First-principles data

r²SCAN+U+rVV10 gives MnGeBr4 [C2/m] a mh* (DOS) of 2.1 m_0, an effective valence band density of states (300 K) of 7.4e+19 cm⁻³ and a ΔE to next VB (same spin) of 0.06 eV. r²SCAN+rVV10 gives SiSe2 [P2_1/c] a mh* (DOS) of 3.8 m_0, an effective valence band density of states (300 K) of 1.9e+20 cm⁻³ and a ΔE(VB1–VB2) of 0.00 eV.